Computed values

merenskyite (PdTe2), metal: Li | r²SCAN+rVV10 | onset voltage of reduction relative to lithium: 1.62 V | Li capacity of the first reduction step: 198 mAh/g